Computed values

Compound & Space group & Functional & Result \\
\hline
ZnIr₄Zr₂Sc & R3̄m & r²SCAN & plasma frequency 4.03 eV; rms Fermi velocity 5.00 ×10⁵ m/s; resistivity times mean free path 16.2 ×10⁻¹⁶ Ω m²; lowest plasma frequency 4.02 eV; highest plasma frequency 4.03 eV; resistivity times mean free path along best axis 16.0 ×10⁻¹⁶ Ω m² \\
Be₃Fe & Pm3̄m & r²SCAN, harmonic & lowest optical phonon at Γ (negative if imaginary) by r2SCAN 445 cm⁻¹; highest phonon at Γ without the LO shift by r2SCAN 600 cm⁻¹; lowest phonon among the waves that double the cell (negative if imaginary) by r2SCAN 220 cm⁻¹; most imaginary phonon (negative, or 0 if there is none) by r2SCAN 0 cm⁻¹; top of the phonon spectrum by r2SCAN 630 cm⁻¹; mean phonon frequency by r2SCAN 440 cm⁻¹ \\